SrCu2SiSe4 (space group I222), electrons in the conduction band by r²SCAN + SOC (remark: The undoped crystal's own electrons and holes change the coefficient by 10 μV/K or more up to 10¹⁸ per cm³ at 900 K, and the second set's often at heavier doping and lower temperature too. Those values hang on the gap, and on giving electrons and holes the same relaxation time. r2SCAN usually makes a gap too narrow. HSE06 gives these bands a gap of 1.31 eV) -> Seebeck coefficient at 900 K (doping 1e+18 per cm³) -323 μV/K, Seebeck coefficient at 900 K (doping 1e+19 per cm³) -326 μV/K, Seebeck coefficient at 900 K (doping 1e+20 per cm³) -156 μV/K
Au3Bi5Sb (space group P31m) by r²SCAN+rVV10 -> interband ε2 (0.5 eV) 70, interband ε2 (0.75 eV) 80, interband ε2 (1 eV) 81, interband ε2 (1.25 eV) 63, interband ε2 (1.5 eV) 36, interband ε2 (2 eV) 22
Ag3MoCl7 (space group Cm) by r²SCAN+U+rVV10 -> effective density of valence states at 300 K 2.1e+20 per cm³, distance to the next valence band of its spin 0.09 eV, distance to the valence top of the other spin 0.13 eV
cubic cesium cadmium chloride (space group Pm-3m), electrons in the conduction band by r²SCAN + SOC -> highest power factor over relaxation time (300 K) 2.2 ×10¹⁰ W/(m K² s), highest power factor over relaxation time (600 K) 6.1 ×10¹⁰ W/(m K² s), highest power factor over relaxation time (900 K) 11 ×10¹⁰ W/(m K² s)
CdGa4As4Se (space group R3m), holes by r²SCAN + SOC (remark: The undoped crystal's own electrons and holes change the coefficient by 10 μV/K or more up to 10¹⁸ per cm³ at 900 K, and the second set's often at heavier doping and lower temperature too. Those values hang on the gap, and on giving electrons and holes the same relaxation time. r2SCAN usually makes a gap too narrow. HSE06 gives these bands a gap of 1.04 eV) -> Seebeck coefficient at 900 K (doping 1e+18 per cm³) 329 μV/K, Seebeck coefficient at 900 K (doping 1e+19 per cm³) 399 μV/K, Seebeck coefficient at 900 K (doping 1e+20 per cm³) 226 μV/K, Seebeck coefficient at 900 K (doping 1e+21 per cm³) 105 μV/K
diamond-cubic Ge (space group Fd-3m), Te on Ge's site, in the growth that favours it most by r²SCAN with HSE06 band edges -> formation energy with Fermi level in mid gap 2.06 eV
Dy2Mo2O7 (space group I4_1/a) by r²SCAN+U -> mean Bader charge (Dy) 2.24 e, mean Bader charge (Mo) 2.38 e, mean Bader charge (O) -1.32 e
LiTiNiAl (space group F-43m) by r²SCAN + SOC -> valence spin splitting 13 meV, conduction spin splitting 0.00 meV
B27 iron monoboride by r²SCAN -> nearest neighbours (B–B) 1.78 Å, nearest neighbours (Fe–B) 2.14 Å
non-crystalline Hf0.83Ti0.09Zr0.08O2 by r²SCAN+rVV10 (remark: a learned potential made the glass; this method failed its lab check; its conductivities tend to be low) -> Allen-Feldman thermal conductivity at 300 K 0.846 W/(m K), thermal diffusivity at 300 K 0.333 mm²/s
Ti6C3N2 (space group C2/m) by r²SCAN -> rms displacement at 298 K (Ti, a) 0.051 Å, rms displacement at 298 K (Ti, b) 0.051 Å, rms displacement at 298 K (Ti, c) 0.051 Å, rms displacement at 298 K (C, a) 0.057 Å, rms displacement at 298 K (C, b) 0.057 Å, rms displacement at 298 K (C, c) 0.059 Å
Cu2SnSiAs4 (space group I-4) by r²SCAN -> calculated band gap with spin-orbit coupling 0.00 eV
BaYAuTe2Se (space group Cmcm) by r²SCAN + SOC (remark: The undoped crystal's own electrons and holes change the coefficient by 10 μV/K or more up to 10¹⁸ per cm³ at 900 K, and the second set's often at heavier doping and lower temperature too. Those values hang on the gap, and on giving electrons and holes the same relaxation time. r2SCAN usually makes a gap too narrow. HSE06 gives these bands a gap of 1.18 eV) -> undoped Seebeck coefficient with scattering by density of states (600 K) 434 μV/K, undoped Seebeck coefficient with scattering by density of states (900 K) 247 μV/K
Ba4SrRu3O12 (space group P63mc) by r²SCAN -> hole mass (in the ab plane) 5.1 m_e, hole mass (along c) 4.4 m_e
La3V2N6 (space group I4/mmm) by PET-OMat-S (machine-learned potential) -> formation energy -1.4 eV/atom
CaBe13 (space group Fm-3c), (110) surface, ending in half a plane of CaBe over Be by r²SCAN -> tensile surface stress averaged over directions 1.0 N/m